wurtzite InSb; r²SCAN; conventional cell volume (Z = 2): 140.9 Å³
SrCaBi₄O₈ (space group Cm, No. 8); rev-vdW-DF2; unit cell volume: 494.5 Å³; number of atoms in the cell: 28; volume per atom: 17.66 Å³
NaCd₂GaF₈ (space group Cmmm, No. 65); r²SCAN; volume of the conventional unit cell: 331.4 Å³; number of formula units Z: 2
IrAg5 (space group Cmmm); r²SCAN; cell volume: 199.6 Å³; number of atoms in the cell: 12